Simulation summary

r2SCAN with HSE06 band edges gives an interstitial hydrogen atom in tetragonal LiBeP (P4/nmm, #129) (in the growth that favours it most) (remark: further charges may be stable) an E_f(q = +1, EF = E_VBM) of 1.28 eV and an E_f(q = -1, EF = E_VBM) of 3.21 eV.

r2SCAN with HSE06 band edges gives a zinc-site vacancy in monoclinic Zn2Ge2AsP3 (C2, #5) (in the growth that favours it most) (remark: further charges may be stable) an E_f(q = 0, EF = E_VBM) of 2.46 eV and an E_f(q = -2, EF = E_VBM) of 3.28 eV.

r2SCAN with HSE06 band edges gives an interstitial hydrogen atom in 2H-YCuO2 (in the growth that favours it most) an E_f(q = +1, EF = E_VBM) of 0.40 eV and an E_f(q = -1, EF = E_VBM) of 3.90 eV.

r2SCAN+rVV10 with HSE06 band edges predicts that fluorine substituting for selenium in monoclinic Tl2HfSe3 (P2_1/m, #11) (site 2e at 0.13 0.25 0.69, in the growth that favours it most) has an E_f(q = +1, EF = E_VBM) of -0.06 eV and an E_f(q = 0, EF = E_VBM) of 0.95 eV.

r2SCAN+rVV10 with HSE06 band edges gives an interstitial hydrogen atom in monoclinic Sr2GaSiP (P2_1/m, #11) (in the growth that favours it most) an E_f(q = +1, EF = E_VBM) of 0.67 eV and an E_f(q = -1, EF = E_VBM) of 1.27 eV.

r2SCAN with HSE06 band edges gives aluminum substituting for titanium in triclinic Pb4Zr3TiO12 (P1, #1) (in the growth that favours it most) an E_f(q = -1, EF = E_VBM) of 1.93 eV.

r2SCAN with HSE06 band edges predicts that Fe on Cu's site in Cu2CdGeSeS3 (Cm) (in the growth that favours it most) (remark: further charges may be stable) has an E_f(q = +1, EF = E_VBM) of -0.23 eV, an E_f(q = 0, EF = E_VBM) of 0.87 eV and an E_f(q = -1, EF = E_VBM) of 3.03 eV.

r2SCAN with HSE06 band edges gives antisite sulfur on the zinc sublattice in monoclinic CdZn2S3 (Cc, #9) (site 4a at 0.0 0.25 0.5, in the growth that favours it most) an E_f(q = +2, EF = E_VBM) of 1.25 eV, an E_f(q = +1, EF = E_VBM) of 1.50 eV, an E_f(q = 0, EF = E_VBM) of 2.31 eV, an E_f(q = -1, EF = E_VBM) of 4.12 eV and an E_f(q = -2, EF = E_VBM) of 6.06 eV.

r2SCAN with HSE06 band edges predicts that Tm on Y's site in YSc3O6 (Ia-3) (in the growth that favours it most) has an E_f(q = 0, EF = E_VBM) of -0.05 eV.